Calculated properties

## Al6AsP5 (Cm)
PET-MAD-S 1.6 (machine-learned potential) results
conventional cell volume (24 atoms): 501.4 Å³

## 4H-silicon carbide
PBE+D4 results
conventional cell volume: 82.18 Å³
number of formula units Z: 4
volume per atom: 10.27 Å³

## Hg2Zn8S2Te7Se (C2)
LDA results
conventional cell volume: 1023 Å³
number of atoms in the cell: 40
volume per atom: 25.57 Å³

## CaLa4Se5 (I4/m)
r2SCAN+rVV10 results
conventional cell volume: 553.0 Å³
number of formula units Z: 2

## silver thiogallate (P$\bar{6}$m2)
LDA results
conventional cell volume: 173.6 Å³
number of atoms in the cell: 8

## YPtCu (Pnma)
MS2 results
conventional cell volume: 220.1 Å³
number of formula units Z: 4
volume per atom: 18.34 Å³

## Sr$_2$Zn$_2$SiN$_4$ (P2$_1$/c)
r²SCAN results
conventional cell volume: 641.5 Å³
number of atoms in the cell: 36

## La$_2$Ag$_6$In (P$\bar{3}$m1)
r²SCAN results
conventional cell volume (9 atoms): 204.1 Å³
volume per atom: 22.68 Å³